{"compound": "Cs1 Sb1 Te2", "space_group": "R3m", "method": "HSE06", "remark": "doubtful", "hole effective mass m_h* harmonically averaged over directions [m_e]": 1.332}
{"compound": "AlPSSe3", "space_group": "P1", "method": "PBEsol", "hole effective mass m_h* harmonically averaged over directions [m_e]": 0.715}
{"compound": "Hf1 La1 N1 O2", "space_group": "Pmma", "system": "at p = 2.5 GPa", "method": "PBEsol", "hole effective mass m_h* harmonically averaged over directions [m_e]": 0.576}
{"compound": "Ba2 Br1 Ga1 O3", "space_group": "P4/nmm", "system": "with the lattice vectors of Ba2InO3Br", "method": "optB88-vdW", "hole effective mass m_h* harmonically averaged over directions [m_e]": 2.232}
{"compound": "Bi1 Ge1 Sb1 Se4", "system": "two-dimensional (2D) nanosheet", "method": "optB88-vdW", "remark": "doubtful", "hole effective mass m_h* harmonically averaged over directions [m_e]": 0.513}
{"compound": "N3 Sc1 W1", "space_group": "Pm", "method": "PBEsol", "hole effective mass m_h* harmonically averaged over directions [m_e]": 0.279, "VRH shear modulus G [GPa]": 53.81, "isotropic Young's modulus in the Voigt–Reuss–Hill (VRH) scheme [GPa]": 144.7, "polycrystalline Poisson's ratio ν (Hill average)": 0.345, "isotropic aggregate V_P [km s⁻¹]": 5.823}
{"compound": "BaCuF4", "space_group": "P4/mbm", "method": "WC", "remark": "doubtful", "hole effective mass m_h* harmonically averaged over directions [m_e]": 3.186}
{"compound": "Al5 As1 Sb4", "space_group": "R3m", "method": "AM05", "hole effective mass m_h* harmonically averaged over directions [m_e]": 0.191}